According to PBE, Pb₄SnSe₅ in I4/mmm has a unit-cell volume (20 atoms) of 592.7 Å³.
According to r²SCAN, aragonite-type SrCO₃ has a unit-cell volume (Z = 4) of 258.2 Å³ and a volume per atom of 12.91 Å³.
According to PBE, RbI in I4/mmm has a unit-cell volume of 2926 Å³ and a number of atoms in the cell of 36.
At the r2SCAN+rVV10 level, Ba₄Sb₂Te in Cc shows a unit-cell volume of 1139 Å³ and a number of formula units Z of 4.
At the PET-OMat-S (machine-learned potential) level, Mg₄ZrSnSi₂N₈ in P1 shows a unit-cell volume (Z = 1) of 201.0 Å³ and a volume per atom of 12.56 Å³.
According to OFR2, Tl2S in R3 has a unit-cell volume (hexagonal axes, 81 atoms) of 2342 Å³ and a volume per atom of 28.91 Å³.
According to PBE, LaSc2Al6 in I41/amd has a unit-cell volume (36 atoms) of 713.2 Å³.
At the r2SCAN+U level, Li₃NiFe₃O₈ in R3̄m shows a unit-cell volume (hexagonal axes, Z = 3) of 427.5 Å³.
According to PBEsol, MgZn₄SeTe₄ in R3m has a unit-cell volume (hexagonal axes, 30 atoms) of 835.0 Å³.
At the PBEsol level, Zr₆Re₆AlSi₅ in P6̄2m shows a unit-cell volume (Z = 2) of 572.4 Å³.
According to EAM (force field), AgCu₂Al in P3m1 has a unit-cell volume of 175.3 Å³ and a number of formula units Z of 3.
According to r2SCAN+SOC, SrAg2GaSn in Imm2 has a unit-cell volume (10 atoms) of 235.0 Å³ and a volume per atom of 23.50 Å³.